First-principles data

formula, space group, functional, remark, result
HfRb2Cl4Br2, I4/m, DFT-LDA, -, volume of the unit cell 494.5 Å³; number of atoms in the cell 18
ZnCdSi2Sb4, I-4, r2SCAN+SOC, -, unit cell volume 462.2 Å³; number of formula units Z 2; volume per atom 28.89 Å³
AlZnY2, Fm-3m, GGA-PBEsol, -, volume of the unit cell 358.6 Å³; number of formula units Z 4
RuPdCaSiGe, C222_1, GGA-PBEsol, -, unit cell volume 343.5 Å³; number of formula units Z 4
AuFrPo2, P4/mbm, r2SCAN+rVV10, -, unit cell volume 329.8 Å³; number of formula units Z 2
urea (CH4N2O), -, HSE06+D3, -, unit cell volume 141.9 Å³; number of atoms in the cell 16
Ga2Al2AsSb3, Cm, PET-OMAD-S (machine-learned potential), -, conventional cell volume 438.0 Å³; number of formula units Z 2
In3RuFe2, P4/mmm, HSEsol, doubtful: the cell isn't fully relaxed, unit-cell volume (Z = 1) 99.53 Å³
LaY3Au2, P4/mmm, SOGGA, -, unit cell volume 153.7 Å³; number of formula units Z 1
cubic SrVO3, Pm-3m, MACE-MPA-0 (machine-learned potential), -, volume of the conventional unit cell 60.35 Å³; number of formula units Z 1; volume per atom 12.07 Å³
hexagonal-diamond Ge, P6_3/mmc, revPBE, -, volume of the conventional unit cell 100.9 Å³; number of atoms in the cell 4
Au8Sc, I4/mmm, r2SCAN meta-GGA, -, cell volume (18 atoms) 320.0 Å³; volume per atom 17.78 Å³